First-principles data

ordered Hf₀.₂₅Zr₀.₇₅N [C2/m], [100] axis strained uniaxially by -0.75% by vdW-DF2 -> volume 13 Å³ per atom
WPt5 [Cmmm] by r2SCAN -> volume 15 Å³ per atom
Zn₄MoN₄ [Pmn2₁] by r2SCAN -> volume 13 Å³ per atom
K₂HgSiO₄ [I-4] by r2SCAN -> volume 16 Å³ per atom
TiNb₆Au [Amm2] by PET-MAD-S 1.6 (machine-learned potential) -> volume 18 Å³ per atom
1T-SiTe₂, [1-100] axis strained uniaxially by -1.2% by rVV10 -> volume 29 Å³ per atom
Mn2Ni8Ga4AlSi [R-3m] by r2SCAN -> volume 12 Å³ per atom
ordered CdTe₀.₇₅Se₀.₂₅ [P-43m], (001) biaxial strain, ε = +0.8% by bond-order (force field) -> volume 33 Å³ per atom
Ba₂CdSe₂F₂ [P-4m2] by SevenNet-0+D3(BJ) (machine-learned potential) -> volume 25 Å³ per atom
C16H13BrO2S [P-1] by r2SCAN+rVV10 -> volume 10 Å³ per atom
FeRhIrZn [F-43m] by r2SCAN -> volume 13 Å³ per atom
LaYCo2Bi4 [P4/nmm], 2 + 2 superlattice by MACE-MPA-0 (machine-learned potential) -> volume 25 Å³ per atom
NiIn₂GeO₆ [R3] by r2SCAN+U -> volume 11 Å³ per atom
Y12Co6In [Im-3] by r2SCAN -> volume 24 Å³ per atom
Hf₄RhAg [P4/mmm] by MS0 -> volume 19 Å³ per atom
Na₃Tl₂AcO₆ [C2/m] by r2SCAN -> volume 15 Å³ per atom
Li₅Cu₂Ge₂ [P-3m1] by r2SCAN -> volume 14 Å³ per atom
CsNb₂PS₁₀ [Pc] by r2SCAN+rVV10 -> volume 24 Å³ per atom
Sc₆GeS₅ [C2/m] by PBEsol -> volume 18 Å³ per atom
Ag₃TaSSe₃ [R3m] by HSE06 -> volume 31 Å³ per atom
Ba₂ZnO₂ClBr [I4mm] by SevenNet-l3i5+D3(BJ) (machine-learned potential) -> volume 21 Å³ per atom
Mg₅PdSi [P4/mmm] by r2SCAN -> volume 19 Å³ per atom
Sr₃CaCuAgSb₂ [Pm], SL with (m, n) = (2, 2) by MACE-MPA-0 (machine-learned potential) -> volume 30 Å³ per atom
Ta₂PtAl₃ [R-3m] by EAM (force field) (remark: doubtful: it relaxed to a cell whose proportions differ from the given one's by over 8%) -> volume 17 Å³ per atom